DFT results

YAgTe2 in P-421m by a model fitted to full electron-phonon transport (PBEsol, on bands fitted to HSE06's, with spin-orbit coupling) -> p-type PF_max (averaged over directions, model fitted to full electron-phonon matrix elements) 9.0 μW/(cm K²), optimal orientation-averaged n-type S²σ from a model fitted to full e-ph matrix elements 6.6 μW/(cm K²)